First-principles data

Mg2Rh5GaB2 (P4/mbm), Al-on-B substitution, 1 in 8 | HSE06 | substitution energy 0.80 eV
MgZr2Zn2 (P4/mbm) | r2SCAN | plasma frequency 2.51 eV | rms Fermi velocity 2.94 ×10⁵ m/s | resistivity times mean free path 25.0 ×10⁻¹⁶ Ω m² | lowest plasma frequency 2.44 eV | highest plasma frequency 2.65 eV | resistivity times mean free path along best axis 23.5 ×10⁻¹⁶ Ω m²
Rb2PbGe2Se4 (C2/m) | PET-OMat-S (machine-learned potential) | volume 31.4 Å³/atom
VSi2O6(0 0 1) (C2/c), 5.0 Å film | PBEsol | calculated band gap 0.25 eV
Y4Ru3Cu (P4/mmm) | r2SCAN | bulk modulus 108 GPa
monoclinic BaBiO3 (C2/m), As-on-Bi substitution (site 1 of 2), 25% As | PBEsol0 | calculated widest gap near the Fermi level 2.438 eV | calculated gap between filled and empty levels 2.438 eV
V8Cr2Ir (C2/m) | r2SCAN | nearest neighbours (V–Cr) 2.49 Å | nearest neighbours (V–V) 2.51 Å | nearest neighbours (V–Ir) 2.57 Å
La2Rh3Sn5 (Ibam), dilute Al solute | r2SCAN (remark: it replaces Sn; with a chemical potential of -0.45 eV for the replaced atom) | heat of solution from its element -0.64 eV
MgMn2Se4 (Fd-3m) | r2SCAN | calculated whole band gap of the insulating spin 1.77 eV
Na4Sc3RuO8 (R-3m) | r2SCAN | Curie Weiss temperature -6.0 K
SrBi2Nb2O9 (Cmc21) | HSEsol | static permittivity 93.3; vs measured: static permittivity 190 (ceramic, 298 K, small-signal, approximate)
LiHo3Ge2O8F2 (C2/c), small electron polaron | r2SCAN | trapping energy 0.81 eV | level below conduction band 2.96 eV | distortion energy 2.15 eV | hopping barrier 0.78 eV